{"formula": "ThTcI", "sg": "No. 166", "xc": "r2SCAN+rVV10", "nearest neighbours (Tc–Tc) [Å]": 2.49, "nearest neighbours (Th–Tc) [Å]": 2.97, "nearest neighbours (Th–I) [Å]": 3.32}
{"formula": "TaNbPd", "sg": "No. 107", "xc": "r²SCAN", "nearest neighbours (Nb–Nb) [Å]": 2.80, "nearest neighbours (Pd–Pd) [Å]": 2.80, "nearest neighbours (Ta–Ta) [Å]": 2.80}
{"formula": "Ti₃TaIn₂", "sg": "No. 164", "xc": "r²SCAN", "nearest neighbours (Ti–In) [Å]": 2.79, "nearest neighbours (Ti–Ta) [Å]": 2.88}
{"formula": "Ba₃CuSn₃", "sg": "No. 12", "xc": "r²SCAN", "nearest neighbours (Cu–Sn) [Å]": 2.74, "nearest neighbours (Sn–Sn) [Å]": 2.87, "nearest neighbours (Ba–Sn) [Å]": 3.40}
{"formula": "CaYZnGa", "sg": "No. 216", "xc": "r²SCAN", "nearest neighbours (Ca–Ga) [Å]": 3.11, "nearest neighbours (Y–Zn) [Å]": 3.11}
{"formula": "TiRhIr₂Al₄", "sg": "No. 166", "xc": "r²SCAN", "nearest neighbours (Rh–Al) [Å]": 2.54, "nearest neighbours (Ir–Al) [Å]": 2.57, "nearest neighbours (Ti–Al) [Å]": 2.65}
{"formula": "Nb₅Ga₄", "sg": "No. 193", "xc": "r²SCAN", "nearest neighbours (Nb–Ga) [Å]": 2.61, "nearest neighbours (Nb–Nb) [Å]": 2.72}
{"formula": "Mn₃Cr₃Te₂O₁₆", "sg": "No. 1", "xc": "r2SCAN+U", "nearest neighbours (Mn–O) [Å]": 1.86, "nearest neighbours (Te–O) [Å]": 1.90, "nearest neighbours (Cr–O) [Å]": 1.93}
{"formula": "Co8Pt3", "sg": "C2/m", "xc": "r²SCAN", "nearest neighbours (Co–Co) [Å]": 2.51, "nearest neighbours (Co–Pt) [Å]": 2.55}
{"formula": "C₂₈H₂₄CoN₆O₈", "sg": "No. 2", "xc": "r2SCAN+rVV10", "nearest neighbours (H–O) [Å]": 0.97, "nearest neighbours (N–H) [Å]": 1.01, "nearest neighbours (H–C) [Å]": 1.08, "nearest neighbours (N–C) [Å]": 1.16, "nearest neighbours (C–O) [Å]": 1.25, "nearest neighbours (C–C) [Å]": 1.38}
{"formula": "Rb₄ZnF₆", "sg": "No. 167", "xc": "r²SCAN", "nearest neighbours (Zn–F) [Å]": 2.07, "nearest neighbours (Rb–F) [Å]": 2.71}
{"formula": "C₆H₂CaO₄S", "sg": "No. 57", "xc": "r2SCAN+rVV10", "nearest neighbours (H–C) [Å]": 1.08, "nearest neighbours (C–O) [Å]": 1.25, "nearest neighbours (C–C) [Å]": 1.38, "nearest neighbours (C–S) [Å]": 1.71, "nearest neighbours (Ca–O) [Å]": 2.29}